{"compound": "trigonal Pt₃AlO₂", "space_group": "P3̄m1", "system": "compare: mixture", "method": "BEEF-vdW", "BEEF-vdW formation energy [eV atom⁻¹]": -1.285, "Bayesian error estimate for the energy of formation (BEEF-vdW) [eV atom⁻¹]": 0.216, "ensemble uncertainty of the reaction energy for formation from the competing phases [meV atom⁻¹]": 4, "ensemble probability of stability against decomposition into its competing phases [%]": 0.00}
{"compound": "GaAlSb2", "space_group": "P-4m2", "system": "holes", "method": "HSE06 + SOC", "max. power factor/τ (Seebeck magnitude ≥ 100 μV/K, T = 600 K) [×10¹⁰ W/(m K² s)]": 15, "max. power factor/τ (Seebeck magnitude ≥ 100 μV/K, T = 900 K) [×10¹⁰ W/(m K² s)]": 33}
{"compound": "hexagonal Bi₂Si₃O₉", "space_group": "P6₃/m", "method": "r²SCAN", "maximum phonon wavenumber [1/cm]": 1101, "frequency of the highest longitudinal optical (LO) mode at the Γ point [1/cm]": 1101, "centroid of the phonon DOS [1/cm]": 456, "Debye characteristic temperature from the first moment of the phonon spectrum [K]": 874, "maximum phonon gap width Δω_max [1/cm]": 138, "vibrational energy at 0 K [meV atom⁻¹]": 84.7}
{"compound": "CuAlSnS4", "space_group": "Imma", "method": "strained cells' levels (r2SCAN, without spin-orbit coupling)", "hole deformation potential [eV]": 0.9}
{"compound": "Sc4Sn2CN", "space_group": "P-3m1", "method": "r²SCAN", "n(Sc 3d) per atom summed over filled states": 1.7, "band center ε_3d − E_F of occupied Sc states [eV]": -2.43, "n(Sn 5s) per atom summed over filled states": 1.5, "band center ε_5s − E_F of occupied Sn states [eV]": -7.27, "n(Sn 5p) per atom summed over filled states": 2.9, "band center ε_5p − E_F of occupied Sn states [eV]": -2.64}
{"compound": "cubic antiperovskite Ba₃SnO", "system": "+3% uniaxial deformation along [001]", "method": "MACE-MPA-0 (machine-learned potential)", "strain energy [meV atom⁻¹]": 5.144, "axial stress under uniaxial loading (tensile positive) [GPa]": 1.575}
{"compound": "tetragonal La₂ZrAg", "space_group": "P4/mmm", "method": "r²SCAN", "n(Ag 4d) per atom summed over filled states": 9.8, "band center ε_4d − E_F of occupied Ag states [eV]": -5.00}
{"compound": "orthorhombic Hf₃Cr₂Ga₆", "space_group": "Pmmn", "method": "r²SCAN", "atomic volume [Å^3/atom]": 16.7}
{"compound": "tetragonal AgBiMo₂O₈", "space_group": "I4̄m2", "method": "r²SCAN", "VB1–VB2 splitting [eV]": 0.53}
{"compound": "monoclinic Na₂CS₃", "space_group": "C2/c", "system": "positive charge carriers (holes)", "method": "r2SCAN + SOC", "peak thermoelectric power factor per relaxation time at 300 K [×10¹⁰ W/(m K² s)]": 15, "peak thermoelectric power factor per relaxation time at 600 K [×10¹⁰ W/(m K² s)]": 24, "peak thermoelectric power factor per relaxation time at 900 K [×10¹⁰ W/(m K² s)]": 31}
{"compound": "monoclinic LaInO₃", "space_group": "P2₁/m", "method": "r²SCAN", "main component V_zz of the EFG tensor at La [×10²¹ V/m²]": 10.3, "EFG asymmetry parameter η at the La site": 0.12, "La quadrupolar coupling constant C_Q (absolute value) [MHz]": 51.1, "highest pure quadrupole resonance frequency of lanthanum [MHz]": 10.9, "main component V_zz of the EFG tensor at In [×10²¹ V/m²]": 15.2, "EFG asymmetry parameter η at the In site": 0.59}
{"compound": "GeIBr2", "space_group": "C2/m", "method": "HSE06+D3", "effective mass of electrons [m0]": 1.02}
{"compound": "triclinic Ag₅PdAl", "space_group": "P1", "system": "at a pressure of 4 GPa", "method": "GGA-PBEsol", "electronic DOS in a window of about ±0.2 eV centered on the Fermi energy [states/eV per atom]": 0.300}
{"compound": "cubic NiRuGaAl", "space_group": "F4̄3m", "method": "r²SCAN", "imaginary part of the dielectric constant due to interband transitions at 0.5 eV": 44, "imaginary part of the dielectric constant due to interband transitions at 0.75 eV": 31, "imaginary part of the dielectric constant due to interband transitions at 1 eV": 24, "imaginary part of the dielectric constant due to interband transitions at 1.25 eV": 21, "imaginary part of the dielectric constant due to interband transitions at 1.5 eV": 18, "imaginary part of the dielectric constant due to interband transitions at 2 eV": 17}
{"compound": "monoclinic Na₂S₅", "space_group": "C2/m", "expt.": "Na2S5 (Pnma): formation enthalpy = -410 kJ/mol (298.15 K)", "method": "r²SCAN", "ΔH_f [eV atom⁻¹]": -0.53}
{"compound": "AuPd4", "space_group": "Immm", "method": "HSE", "remark": "doubtful: it relaxed to a cell whose proportions differ from the given one's by over 8%", "calculated band gap [eV]": 0.00}
{"compound": "orthorhombic Y₃Rh₂Si₃", "space_group": "Cmcm", "method": "r²SCAN", "imaginary part of the dielectric constant due to interband transitions at 3 eV": 12, "imaginary part of the dielectric constant due to interband transitions at 5 eV": 7.9}
{"compound": "cubic CmAg₅", "space_group": "F4̄3m", "method": "r²SCAN", "unscreened plasma energy of the conduction electrons [eV]": 3.85, "lowest volume plasmon energy E_p [eV]": 9.43, "Q_LSP (−ε′/ε″) at 633 nm": 0.67, "solar absorptance of an opaque sample [%]": 34, "visible transmittance T_vis at a film thickness of 10 nm [%]": 32, "⟨ε_2^inter⟩ (800–2500 nm)": 45}
{"compound": "orthorhombic HgGeS", "space_group": "Pmmn", "method": "r2SCAN+rVV10", "band center ε_3p − E_F of occupied S states [eV]": -4.32}
{"compound": "rhombohedral ordered Hf₀.₇₅Zr₀.₂₅S₂", "space_group": "R3̄m", "method": "r2SCAN + SOC", "remark": "The undoped crystal's own electrons and holes change the coefficient by 10 μV/K or more up to 10¹⁸ per cm³ at 900 K, and the second set's often at heavier doping and lower temperature too. Those values hang on the gap, and on giving electrons and holes the same relaxation time. r2SCAN usually makes a gap too narrow. HSE06 gives these bands a gap of 1.69 eV", "σ_aa/τ at zero doping and T = 600 K [×10¹⁸ per Ω m s]": 0.00012, "σ_aa/τ at zero doping and T = 900 K [×10¹⁸ per Ω m s]": 0.011, "intrinsic electrical conductivity in the c direction divided by the relaxation time at 600 K [×10¹⁸ per Ω m s]": 0.00014, "intrinsic electrical conductivity in the c direction divided by the relaxation time at 900 K [×10¹⁸ per Ω m s]": 0.011}
{"compound": "trigonal LiTlReCl₆", "space_group": "P3̄1c", "method": "HSE", "calculated minimum direct energy gap [eV]": 2.82}
{"compound": "cubic perovskite CsCdF₃ (1 0 0)", "system": "CdF₂ termination above CsF, from the bulk band edges", "method": "HSE", "E_vac − E_VBM [eV]": 7.99}
{"compound": "ZrO2", "space_group": "P42/nmc", "system": "+1.5% shear strain between [100] and [001]", "expt.": "unstrained ZrO2 (tetragonal, P42/nmc): band gap = 5.8 eV", "method": "DSH", "calculated band gap [eV]": 6.57}
{"compound": "monoclinic Y₃GeTe₂", "space_group": "C2/m", "method": "r2SCAN+SOC", "atomic volume [Å^3/atom]": 28.2}
{"compound": "MoSi₂N₄ monolayer contacted by Zn (101̄0)", "method": "r2SCAN+rVV10", "shift of the vacuum level caused by the 2D overlayer [eV]": -0.331}
{"compound": "rhombohedral K₃Sc₃SnS₈", "space_group": "R3̄m", "method": "r²SCAN", "E_hull [meV atom⁻¹]": 3, "energy of cohesion [eV atom⁻¹]": 4.50, "ρ_calc [g/cc]": 2.84, "heat of formation with spin-orbit effects included [eV atom⁻¹]": -1.731}
{"compound": "Cu12ZnAl3", "space_group": "P4/mmm", "method": "r²SCAN", "shortest Cu–Al distance [Å]": 2.56, "d_NN(Cu–Cu) [Å]": 2.56, "shortest Cu–Zn distance [Å]": 2.56}
{"compound": "monoclinic ordered Hf₀.₅Zr₀.₅S₂", "space_group": "C2/m", "system": "temp. 300 K", "method": "r2SCAN+rVV10", "3rd-order/2nd-order force ratio in percent for thermal displacements with classical statistics": 16, "percentage contribution of four-phonon processes to the scattering of heat-carrying phonons": 9, "coherence contribution to lattice thermal conductivity in percent": 2}
{"compound": "I-42d CuGaS2(110) on I-42d ZnGeP2(110)", "method": "r2SCAN+rVV10 with HSE06 band edges", "remark": "not checked against measurements", "valence band step from ZnGeP₂ to CuGaS₂ [eV]": -0.33, "conduction band step from ZnGeP₂ to CuGaS₂ [eV]": -0.01}
{"compound": "P6/mmm YSi2(11-20) on Fm-3m Pb(111)", "method": "r2SCAN+rVV10", "work of separation W_sep [J/m2]": 0.90, "shortest interatomic distance across the interface [Å]": 2.87, "work function of YSi₂ minus that of Pb [eV]": 0.11}
{"compound": "La3O4At", "space_group": "P4/mmm", "method": "GGA-PBEsol", "effective mass of electrons [m0]": 0.29}
{"compound": "YCo3GeB", "space_group": "P6/mmm", "method": "r2SCAN + SOC", "Co orbital moment for magnetization along the c axis [μ_B]": 0.005}